First-principles data

Crystal	Space group	Theory	Remark	Net magnetic moment [μB per formula unit]
AcP	Fm-3m	r²SCAN+rVV10	-	0.00
HfZr$_2$VO$_8$	Pmm2	DFT-PBE	another spin order may be lower	1.00
CrMoO$_6$	P2$_1$/c	r²SCAN+rVV10	-	0.00
MoRu$_3$	P-6m2	revTPSS	-	0.00
InSbTe2	R-3m	r²SCAN+rVV10	-	0.00
CeCoIn$_5$	P4/mmm	optB86b-vdW	-	0.9
Fe$_4$Pt$_3$Cu$_2$	C2/m	DFT-r2SCAN	another spin order may be lower	13.12
L12 FePd$_3$	Pm-3m	revPBE	-	4.30
C$_2$N$_3$S$_3$	P2$_1$/c	r²SCAN+rVV10	-	0.00
FeCoPdNi	Pmmm	PW91	another spin order may be lower	5.62
Sc2Ni2SnTe	C2	DFT-PBE	-	0.00
AgZn15O12S4	Cm	DFT-r2SCAN	the magnetic order is undecided	1.00